Task: estimate the DFT-HSE06 result for H in an interstitial position (H_i) in LaYZn2As2O2 (P4mm).
Answer: transition level above valence band (+1/-1) 0.74 eV and transition level below conduction band (+1/-1) 0.83 eV

Q: What does DFT-HSE06 give for a S-on-Ga antisite (S_Ga) in InGaS3 (Cmc2_1)?
A: The transition level above valence band (+3/+1) is 0.61 eV, the transition level below conduction band (+3/+1) is 2.16 eV, the transition level above valence band (+1/0) is 1.23 eV, the transition level below conduction band (+1/0) is 1.54 eV, the transition level above valence band (0/-1) is 1.39 eV and the transition level below conduction band (0/-1) is 1.38 eV.

Task: estimate the r2SCAN with HSE06 band edges result for a Bi vacancy (V_Bi) in magnesium bismuthate (Bi2MgO6) (P4_2/mnm) (remark: further charges may be stable).
Answer: transition level above valence band (+3/+2) 0.00 eV and transition level below conduction band (+3/+2) 1.04 eV

Task: estimate the PBE0 result for Si at the Ga position next to Mg at the Ga position (Si_Ga–Mg_Ga) in β-gallia (C2/m).
Answer: transition level above valence band (+1/0) 0.86 eV

Task: estimate the DFT-HSE06 result for a W vacancy (V_W) in La2WO6 (Pmn2_1).
Answer: transition level above valence band (-4/-6) 3.05 eV and transition level below conduction band (-4/-6) 1.29 eV

Task: estimate the DD-RSH-CAM result for S vacancy in zinc-blende BeS (F-43m).
Answer: transition level above valence band (+2/+1) 2.58 eV, transition level below conduction band (+2/+1) 2.12 eV, transition level above valence band (+1/0) 2.77 eV and transition level below conduction band (+1/0) 1.93 eV

Task: estimate the r2SCAN with HSE06 band edges result for a Cu vacancy (V_Cu) in KCuZrS3 (Cmcm).
Answer: transition level above valence band (0/-1) 0.01 eV and transition level below conduction band (0/-1) 1.48 eV

Q: What does DFT-HSE06 give for an Y vacancy (V_Y) in yttrium niobate (YNbO4) (C2/m) (remark: further charges may be stable; By its imaginary polar vibration the perfect crystal would distort at 0 K, and these numbers are for the undistorted form)?
A: The transition level above valence band (+3/+2) is 0.29 eV, the transition level below conduction band (+3/+2) is 4.58 eV, the transition level above valence band (+2/+1) is 1.37 eV, the transition level below conduction band (+2/+1) is 3.50 eV, the transition level above valence band (+1/-3) is 1.78 eV and the transition level below conduction band (+1/-3) is 3.09 eV.

Task: estimate the DFT-HSE06 result for F on Se's site in Ag2In2TeSe3 (C2) (site 4c at 0.25 0.27 0.74).
Answer: transition level above valence band (+1/0) 0.92 eV and transition level below conduction band (+1/0) 0.01 eV

Q: What does r2SCAN with HSE06 band edges give for Ho on Y's site in YZnPO (R-3m) (remark: 4f levels left out)?
A: The transition level above valence band (0/-1) is 1.99 eV and the transition level below conduction band (0/-1) is 0.06 eV.

Q: What does DFT-r2SCAN give for Ca at the Zr position next to C at the O position (Ca_Zr–C_O) in m-zirconium oxide (remark: the host may rearrange around C_O–Ca_Zr(+1))?
A: The transition level above valence band (+1/-1) is 2.69 eV.

Task: estimate the DFT-HSE06 result for S vacancy in ZnS (P3m1) (site 1a at 0 0 0.34) (remark: further charges may be stable).
Answer: transition level above valence band (+2/0) 1.57 eV, transition level below conduction band (+2/0) 1.81 eV, transition level above valence band (0/-2) 3.13 eV and transition level below conduction band (0/-2) 0.26 eV

Task: estimate the r2SCAN with HSE06 band edges result for Cr in an interstitial position (Cr_i) in zinc-blende Ge0.5Si0.5.
Answer: transition level above valence band (+1/0) 1.00 eV and transition level below conduction band (+1/0) 0.10 eV

Q: What does DFT-HSE06 give for Sr at the Ag position (Sr_Ag) in AgCuHgGeS4 (I-4)?
A: The transition level above valence band (+1/0) is 1.04 eV and the transition level below conduction band (+1/0) is 0.00 eV.

Q: What does DFT-HSE06 give for F on S's site in CdInPS (R3m)?
A: The transition level above valence band (+1/0) is 1.56 eV and the transition level below conduction band (+1/0) is 0.01 eV.

Task: estimate the DFT-HSE06 result for Sb at the Se position (Sb_Se) in Ga2TeSe4 (I4/m).
Answer: transition level above valence band (+1/0) 0.28 eV, transition level below conduction band (+1/0) 1.92 eV, transition level above valence band (0/-1) 0.53 eV and transition level below conduction band (0/-1) 1.67 eV

Q: What does DD-RSH-CAM give for N on O's site in petedunnite (CaZnSi2O6) (C2/c) (site 8f at 0.15 0.02 0.01)?
A: The transition level above valence band (+1/0) is 1.99 eV, the transition level below conduction band (+1/0) is 6.34 eV, the transition level above valence band (0/-1) is 3.42 eV and the transition level below conduction band (0/-1) is 4.91 eV.

Q: What does r2SCAN with HSE06 band edges give for B at the Mg position (B_Mg) in magnesia (MgO)?
A: The transition level above valence band (+1/0) is 5.52 eV, the transition level below conduction band (+1/0) is 1.02 eV and the transition level above valence band (0/-1) is 6.27 eV.

Task: estimate the r2SCAN+rVV10 with HSE06 band edges result for the P self-interstitial (P_i) in Sr2ZnP2 (Cmc2_1) (remark: further charges may be stable).
Answer: transition level above valence band (+1/-1) 0.72 eV and transition level below conduction band (+1/-1) 0.82 eV

Q: What does DFT-HSE06 give for a Bi vacancy (V_Bi) in LiAgBi2S4 (P2/m) (on the 1e position, fractional coordinates 0.5, 0.5, 0) (remark: further charges may be stable)?
A: The transition level above valence band (+1/-3) is 0.03 eV and the transition level below conduction band (+1/-3) is 1.16 eV.

Task: estimate the DFT-HSE06 result for Ca on Al's site next to S on N's site in wurtzite AlN (P63mc) (remark: at or just beyond a band edge in HSE06).
Answer: transition level above valence band (0/-1) 5.62 eV and transition level below conduction band (0/-1) -0.02 eV

Q: What does r2SCAN with HSE06 band edges give for F at the O position (F_O) in Ba2LaTaO6 (P2_1/c) (on the 4e position, fractional coordinates 0.2, 0.0, 0.27) (remark: further charges may be stable)?
A: The transition level above valence band (+1/0) is 4.82 eV and the transition level below conduction band (+1/0) is 0.27 eV.

Task: estimate the DFT-r2SCAN result for Be at the Ga position next to As at the N position (Be_Ga–As_N) in gallium(III) nitride (GaN) (remark: As_N–Be_Ga can rearrange into a lower defect).
Answer: transition level above valence band (+2/+1) -0.28 eV, transition level above valence band (+1/0) 0.18 eV and transition level above valence band (0/-1) 0.93 eV

Task: estimate the DFT-r2SCAN result for F in an interstitial position next to Li at the Zn position (F_i–Li_Zn) in IGZO (InGaZnO4) (P2/m) (alloy with ordered site occupancy) (remark: Li_Zn–F_i(0) can rearrange into a lower defect; Li_Zn–F_i can rearrange into a lower defect).
Answer: transition level above valence band (0/-1) 0.23 eV

Task: estimate the DFT-HSE06 result for Cl at the O position (Cl_O) in indium antimonate (InSbO4) (P2_1/c) (on the 4e position, fractional coordinates 0.17, 0.17, 0.37).
Answer: transition level above valence band (+1/0) 2.71 eV and transition level below conduction band (+1/0) 0.02 eV

Task: estimate the r2SCAN with HSE06 band edges result for interstitial Mo in rhombohedral BaTiO3 (R3m) (remark: further charges may be stable).
Answer: transition level above valence band (+2/+1) 2.98 eV, transition level below conduction band (+2/+1) 0.98 eV, transition level above valence band (+1/0) 3.68 eV, transition level below conduction band (+1/0) 0.28 eV, transition level above valence band (0/-1) 3.81 eV and transition level below conduction band (0/-1) 0.15 eV

Q: What does DD-RSH-CAM give for Li at the Mg position (Li_Mg) in melilite-type barium magnesium disilicate (remark: further charges may be stable)?
A: The transition level above valence band (0/-1) is 2.80 eV and the transition level below conduction band (0/-1) is 5.74 eV.

Q: What does DD-RSH-CAM give for a S vacancy (V_S) in KCu4AsS4 (P2_1) (2a position with (x, y, z) = (0.34, 0.44, 0.95)) (remark: further charges may be stable)?
A: The transition level above valence band (+1/0) is 0.95 eV and the transition level below conduction band (+1/0) is 1.84 eV.

Task: estimate the DFT-HSE06 result for a Cu vacancy (V_Cu) in SrCuAs (P6_3/mmc).
Answer: transition level above valence band (0/-1) 0.00 eV and transition level below conduction band (0/-1) 0.54 eV

Task: estimate the r2SCAN with HSE06 band edges result for Cl at the O position (Cl_O) in Sr2ZnO3 (Pnma) (Wyckoff position 4c at (0.02, 0.25, 0.4)).
Answer: transition level above valence band (+1/0) 4.27 eV and transition level below conduction band (+1/0) 0.03 eV

Q: What does DD-RSH-CAM give for a S vacancy (V_S) in tetragonal palladium(II) sulfide (remark: further charges may be stable)?
A: The transition level above valence band (+2/+1) is 0.35 eV, the transition level below conduction band (+2/+1) is 0.42 eV, the transition level above valence band (+1/0) is 0.58 eV and the transition level below conduction band (+1/0) is 0.19 eV.

Q: What does DFT-HSE06 give for F on O's site in MoTeO6 (R-3)?
A: The transition level above valence band (+1/-1) is 2.62 eV and the transition level below conduction band (+1/-1) is 0.25 eV.